orthorhombic Ba4Gd2Cd3S10 in Cmc2_1; r2SCAN+rVV10; 5p-projected electron count per Ba site in the occupied bands 6.0; Ba 5p-band center vs. VBM (occupied states) -11.87 eV; 5d-projected electron count per Gd site in the occupied bands 1.8; 4f-projected electron count per Gd site in the occupied bands 7.1; Gd 4f-band center vs. VBM (occupied states) -4.05 eV; 4d-projected electron count per Cd site in the occupied bands 10
monoclinic BaTeF6 in P2_1; DD-RSH-CAM with spin-orbit coupling; calculated VBM–CBM gap 8.4 eV
tetragonal ScMnAsO in P4/nmm; r2SCAN; G 25.1 GPa; Young's modulus E 68.5 GPa; Poisson coefficient 0.37; theoretical density 5.14 g/cm^3; bulk modulus under hydrostatic loading 83.8 GPa; universal elastic anisotropy index 7.5
Ca2Hg in Pnma; r2SCAN; B0 31 GPa
tetragonal ScVN2 in I4_1/amd; PBEsol; G 168 GPa; Young's modulus E 410 GPa
monoclinic MgTi2O2(PO4)2 in P2_1/c, N at the O position, 4e Wyckoff site, (x, y, z) = (0.26, 0.51, 0.18); r2SCAN with HSE06 band edges; number of unpaired electrons per defect of charge +1 2; number of unpaired electrons per defect of charge 0 1; number of unpaired electrons per defect of charge -1 0.00
tetragonal Rh2Be2Zn in I4/mmm; r2SCAN; theoretical density 8.56 g/cm^3; energy above the convex hull of competing phases 70 meV/atom; E_coh per atom 4.53 eV atom⁻¹; density of states at the Fermi energy 0.29 per eV per atom
monoclinic ordered Sc2Te2.5S0.5 in C2/m; r2SCAN+rVV10; G 26.1 GPa; Young's modulus E 65.0 GPa; Poisson coefficient 0.25; theoretical density 5.11 g/cm^3; bulk modulus under hydrostatic loading 42.5 GPa; universal elastic anisotropy index 0.18
tetragonal HfTiSi in P4/nmm, +0.8% [110] uniaxial strain; r2SCAN; cell volume per atom 17 Å3/atom
rhombohedral RbLaO2 (0001)/hexagonal WSe2 (0001) interface; r2SCAN+rVV10; work of separation W_sep 0.232 J/m2; closest atomic contact across the interface 3.47 Å; interface dipole (ID) -2.21 eV
cubic V6NiAu in Pm-3; r2SCAN; cell volume per atom 14 Å3/atom
tetragonal Ti3Mn2Pd in P4/mmm; r2SCAN; ρλ along the worst axis 32.3 ×10⁻¹⁶ Ω m²
MgCdTe2 in R3m; DD-r2SCANH; calculated VBM–CBM gap 2.5 eV
trigonal In5AlN3P3 in P3m1; MS-B86bl; formation energy from the elements 0.0 eV atom⁻¹
Hf2ZrZn in P4/mmm; r2SCAN; Vzz at the Hf nucleus 3.49 ×10²¹ V/m²; η of the EFG at Hf 0.00; Hf quadrupolar coupling constant CQ (absolute value) 285 MHz; maximum hafnium nuclear quadrupole resonance (NQR) frequency 61.0 MHz; Vzz at the Zr nucleus -1.22 ×10²¹ V/m²; η of the EFG at Zr 0.00
SrAu2Ge2 in I4/mmm, (101) surface, ending in Au over Ge and, on the other side, ending in Sr over Au; r2SCAN; mean E_surf 0.82 J/m2; mean tensile surface stress averaged over in-plane directions 1.4 N/m
MgMn3CrO8 in Cm; HSE06; largest sphere-integrated Mn moment magnitude 3.33 Bohr magnetons; largest sphere-integrated Cr moment magnitude 2.44 Bohr magnetons
Na2CaOsO6 in P21/c; r2SCAN shifted to the HSE06 gap; long-wavelength refractive index 2.45; ε∞ 5.99; optical constant n at 589 nm 2.83; long-wavelength birefringence 0.050; birefringence (λ = 589 nm) 0.103; energy at which direct absorption first reaches 1 per micrometre 2.48 eV
BaSrCu in I4mm; PET-MAD-S 1.6 (machine-learned potential); lowest ω_opt(Γ) (< 0 if imaginary) 46.98 cm^-1
P21212 As2SO6(001) on P63/mmc MoTe2(0001); r2SCAN+rVV10; work of separation W_sep 0.234 J/m2; closest atomic contact across the interface 3.36 Å; interface dipole (ID) -0.0120 eV
tetragonal Ir4Al8B in I4_1/acd; r2SCAN; calculated VBM–CBM gap 0.0 eV
orthorhombic NbMnB3 in Cmcm; r2SCAN; cell volume per atom 9 Å3/atom
cubic Gd3ScO in Pm-3m; PBEsol (remark: not the ground state); DOS near EF (about ±0.2 eV) 1.020 states/eV per atom; spin polarization near the Fermi level -28.69 %; max. atomic spin moment ms 6.950 Bohr magnetons
trigonal NaAgMnBr6 in P312; r2SCAN+U+rVV10; mean Bader effective charge QB of Na 0.88 e; mean Bader effective charge QB of Ag 0.74 e; mean Bader effective charge QB of Mn 1.38 e; mean Bader effective charge QB of Br -0.50 e